## In2AlP3 (space group P3m1)
DFT (PBE) results
volume of the conventional unit cell (6 atoms): 147.1 Å³

## Na2PdS2 (space group Cmc2_1)
DFT (r2SCAN) results
volume of the conventional unit cell (Z = 4): 396.4 Å³

## C7H8N2OS2 (space group P-1)
r2SCAN+rVV10 results
volume of the conventional unit cell (Z = 2): 424.4 Å³

## Ca2TiTaO6 (space group P4/mmm)
DFT (PBE) results
volume of the conventional unit cell (Z = 1): 123.9 Å³

## Y2ZrIr3 (space group P4/mmm)
LAK results
volume of the conventional unit cell (6 atoms): 119.9 Å³
volume per atom: 19.98 Å³

## KMg2Cd2P3 (space group R-3m)
DFT (PBEsol) results
volume of the conventional unit cell (hexagonal axes): 557.3 Å³
number of atoms in the cell: 24

## YAl2N3 (space group P-3m1)
PET-MAD-S 1.6+D3(BJ) (machine-learned potential) results
volume of the conventional unit cell: 61.20 Å³
number of atoms in the cell: 6

## Pt2Al3 (space group P-3m1)
rev-vdW-DF2 results
volume of the conventional unit cell: 80.55 Å³
number of formula units Z: 1

## TaNb4N5 (space group R-3m)
PET-OMAD-S (machine-learned potential) results
volume of the conventional unit cell (hexagonal axes): 314.9 Å³
number of atoms in the cell: 30
volume per atom: 10.50 Å³

## AgInCr4S8 thiospinel
DFT (r2SCAN) results
volume of the conventional unit cell: 1075 Å³
number of atoms in the cell: 56
volume per atom: 19.20 Å³

## MoSi2-type AlAu2 (space group I4/mmm)
HISS results
volume of the conventional unit cell (6 atoms): 97.75 Å³

## Dy2MgSi2 (space group P4/mbm)
DFT (r2SCAN) results
volume of the conventional unit cell (Z = 2): 215.5 Å³